Calculated properties

| Formula | Symmetry | System | Method | Remark | Result |
|---|---|---|---|---|---|
| triclinic BaIn(BF4)F2 | P1 | - | r²SCAN | - | bulk elastic modulus 24 GPa |
| monoclinic C8H2Cl5N | P2_1/m | - | r²SCAN+rVV10 | - | m_e* (3° from [001]) 1.8 m_e; electron effective mass along b 3.7 m_e; effective electron mass at 3° to the a* axis 6.4 m_e |
| CaGd2Te4 | P2/m | - | r²SCAN+rVV10 | - | mean free path above which phonons carry half of the heat at room temperature (Boltzmann transport, r²SCAN) 29.6 nm; τ_4ph⁻¹/τ_tot⁻¹ for heat-carrying modes (r2SCAN-BTE, T = 300 K) 8.0 % |
| SrZn(SeO4)2 | R-3 | - | r²SCAN | - | nearest-neighbour bond length d(Se–O) 1.65 Å; nearest-neighbour bond length d(Zn–O) 2.10 Å; nearest-neighbour bond length d(Sr–O) 2.87 Å |
| SrCaZn2Si2 | P-3m1 | - | GGA-PBEsol | - | volume per atom 22 A^3/atom |
| CrPaZrO6 | P-31c | - | r²SCAN+U | - | effective mass of electrons in the (001) plane 2.2 m_e; m_e* along c 2.1 m_e |
| tetragonal MoCo3Si5 | I-4m2 | Ir on the Co site (next to 8 Si), 1 out of 12 | N12 | - | substitution energy 0.2 eV |
| PbCl2-type thorium disulphide | - | T = 300 K | r²SCAN | - | lattice thermal conductivity κ_L in the a direction 2.9 W/m·K; b-axis lattice thermal conductivity 2.6 W/m·K; c-axis lattice thermal conductivity 2.2 W/m·K |
| tetragonal LaZn2P2 | I4/mmm | - | r²SCAN | - | ρ 5.856 g/cm³; ⟨d_NN⟩ 2.610 Å; a-axis lattice constant 3.852 Å; c-axis length 12.67 Å; average distance from the Zn site to its 4 nearest neighbors 2.470 Å |
| trigonal Ho2O2(CN2) | P-3m1 | - | r²SCAN | - | bulk elastic modulus 137 GPa |
| trigonal Gd2BiI2 | P-3m1 | - | r²SCAN+rVV10 | - | net spin moment 0.0 Bohr magnetons per atom |
| triclinic C10H6N2O4 | P-1 | N vacancy, crystallographic site 2i, (x, y, z) = (0.42, 0.03, 0.19) | DD-RSH-CAM | - | (+/0) donor level above the valence band 0.55 eV; (+/0) donor level below the conduction band 3.52 eV; (0/-) acceptor level above the valence band 3.29 eV; (0/-) acceptor level below the conduction band 0.77 eV |
| tetragonal Sr3AlSbO7 | I4mm | - | r²SCAN | - | nearest-neighbour bond length d(Al–O) 1.86 Å; nearest-neighbour bond length d(Sb–O) 1.91 Å; nearest-neighbour bond length d(Sr–O) 2.35 Å |
| Pd6Ag5Sb | Immm | (123) surface | r²SCAN | - | surface energy 1.2 J m-2 |
| tetragonal NaAg4F5 | I4/m | - | r²SCAN | - | single-crystal elastic constant C11 115 GPa; single-crystal elastic constant C12 69.2 GPa; single-crystal elastic constant C13 43.4 GPa; single-crystal elastic constant C33 77.2 GPa; single-crystal elastic constant C44 8.0 GPa; single-crystal elastic constant C66 13.2 GPa |
| monoclinic Tl2FeCl4 | P2_1 | - | r²SCAN+U+rVV10 | - | EFG tensor eigenvalue V_zz for Fe 18.9 ×10²¹ V/m²; η_Q(Fe) 0.14 |
| trigonal CaCo2ZnGe2 | P-3m1 | - | r²SCAN | - | size of the Co NMR quadrupolar coupling C_Q 34.2 MHz; highest ν_NQR(Co) 7.32 MHz; EFG tensor eigenvalue V_zz for Zn 5.94 ×10²¹ V/m²; η_Q(Zn) 0.00; size of the Zn NMR quadrupolar coupling C_Q 17.5 MHz; highest ν_NQR(Zn) 5.26 MHz |
| tetragonal Zr4PdLi | P4/mmm | - | r²SCAN | - | softest optical mode frequency at q = 0 (negative if unstable) 70.60 1/cm |
| monoclinic KAgZnCl5 | C2/c | - | HSE | - | calculated E_g 1.1 eV |
| rhombohedral potassium fluoroboratoberyllate (KBe2(BO3)F2) | R-3c | free holes | r²SCAN + spin-orbit coupling | - | thermoelectric power at room temperature and a carrier density of 1e+18 cm⁻³ 718 μV/K; thermoelectric power at room temperature and a carrier density of 1e+19 cm⁻³ 520 μV/K; thermoelectric power at room temperature and a carrier density of 1e+20 cm⁻³ 323 μV/K; thermoelectric power at room temperature and a carrier density of 1e+21 cm⁻³ 136 μV/K |
| InS | R3m | N on S's site, site 3a at 0 0 0.29, in the growth that favours it most | r²SCAN+rVV10 with HSE06 band edges | - | midgap formation energy 2.31 eV |
| hexagonal platinum disulphide (PtS2) | P6_3mc | - | MVS | - | hole effective mass (harmonic mean over directions) 1.796 m_e |
| Sr4Al6WO16 | I-43m | - | r²SCAN | - | ratio of bulk to shear moduli (K/G) 1.89; longitudinal sound velocity v_L 6.33 km s⁻¹; transverse elastic wave velocity v_t 3.52 km s⁻¹; average speed of sound 3.92 km s⁻¹; Debye temperature T_D 463 K; minimum lattice thermal conductivity κ_min 1.2 W/m·K |
| Mo5Si3–Si(111) interface, with Ir segregated at the interface | - | - | r²SCAN with HSE06 band edges | this method failed its lab check | electron barrier height 0.65 eV; hole barrier height 0.47 eV |
| tetragonal MgFeRh2C | P4/mmm | - | r²SCAN | - | normalized volume derivative of the magnetic moment, (V/M)(dM/dV) 0.79; bulk modulus B 188 GPa |
| orthorhombic ZnBeS2 | Pmc2_1 | - | r²SCAN | - | electron DOS effective mass 0.76 m_e; CB effective density of states at room temperature 1.7e+19 cm⁻³; gap to the next-higher conduction band 0.22 eV; effective mass of holes 0.77 m_e; hole density-of-states effective mass 0.99 m_e; N_V (300 K) 2.5e+19 cm⁻³ |
| tetragonal Ru4PdGa5 | P4/mmm | - | r²SCAN | - | average interband contribution to Im(ε) in the 800–2500 nm range 18 |
| monoclinic C3H5BrCuN3S | P2_1/c | - | r²SCAN+rVV10 | - | H 1s orbital occupancy per atom 0.6; centre of gravity of the occupied H 1s states with respect to the top of the valence band -7.34 eV; S 3p orbital occupancy per atom 4.4; centre of gravity of the occupied S 3p states with respect to the top of the valence band -3.87 eV; Br 4p orbital occupancy per atom 5.6; centre of gravity of the occupied Br 4p states with respect to the top of the valence band -2.99 eV |
| tetragonal Zr2Ru5B2Sb | P4/mbm | - | r²SCAN | - | average Bader volume of Zr 12.5 Å³; average Bader volume of Ru 16.3 Å³; average Bader volume of B 7.9 Å³; average Bader volume of Sb 16.7 Å³ |
| Im-3m Nb(110) with a P6/mmm TiB2(10-12) overlayer | - | - | r²SCAN+rVV10 | - | work per unit area to separate the interface into two free surfaces 5.06 J m-2; minimum interfacial distance 2.26 Å; contact potential V_c 0.40 eV |
| tetragonal YZr2N3 | I4/mmm | +1% biaxial strain parallel to (001) | r²SCAN | - | softest optical mode frequency at q = 0 (negative if unstable) 175.5 1/cm |
| hexagonal ordered Sc1.5In0.5N | P6_3/mmc | - | r²SCAN | metallic, and in good metals electrons carry most of the heat | electronic thermal conductivity κ_e at room temperature estimated using the Wiedemann-Franz law 41 W/m·K; ratio of bulk to shear moduli (K/G) 1.40; longitudinal sound velocity v_L 7.07 km s⁻¹; transverse elastic wave velocity v_t 4.28 km s⁻¹; average speed of sound 4.73 km s⁻¹; Debye temperature T_D 569 K; minimum lattice thermal conductivity κ_min 1.4 W/m·K |